| Formula | Space group | Theory | Result |
|---|---|---|---|
| Ag2O3 | Fdd2 | r2SCAN | rms displacement along one axis (O, 0 K) 5.6 pm; rms displacement along one axis (O, 300 K) 9.0 pm; rms displacement along one axis (Ag, 0 K) 3.4 pm; rms displacement along one axis (Ag, 300 K) 7.5 pm |
| BeCu2S4Si | #121 | r2SCAN | rms displacement along one axis (Be, 0 K) 7.0 pm; rms displacement along one axis (Be, 300 K) 9.6 pm; rms displacement along one axis (Si, 0 K) 4.7 pm; rms displacement along one axis (Si, 300 K) 7.6 pm; rms displacement along one axis (S, 0 K) 4.8 pm; rms displacement along one axis (S, 300 K) 8.1 pm |
| chalcopyrite CdSiAs2 | I-42d | r2SCAN | rms displacement along one axis (Si, 0 K) 4.9 pm; rms displacement along one axis (Si, 300 K) 8.9 pm; rms displacement along one axis (As, 0 K) 4.2 pm; rms displacement along one axis (As, 300 K) 9.5 pm; rms displacement along one axis (Cd, 0 K) 4.5 pm; rms displacement along one axis (Cd, 300 K) 12.2 pm |
| Mg2GaO2(BO3) | Pbam | r2SCAN | rms displacement along one axis (B, 0 K) 4.9 pm; rms displacement along one axis (B, 300 K) 6.3 pm; rms displacement along one axis (O, 0 K) 5.1 pm; rms displacement along one axis (O, 300 K) 6.7 pm; rms displacement along one axis (Mg, 0 K) 4.8 pm; rms displacement along one axis (Mg, 300 K) 6.7 pm |
| perovskite BiO3Sr | - | r2SCAN | rms displacement along one axis (O, 0 K) 6.4 pm; rms displacement along one axis (O, 300 K) 10.6 pm; rms displacement along one axis (Sr, 0 K) 4.3 pm; rms displacement along one axis (Sr, 300 K) 9.4 pm; rms displacement along one axis (Bi, 0 K) 2.9 pm; rms displacement along one axis (Bi, 300 K) 6.9 pm |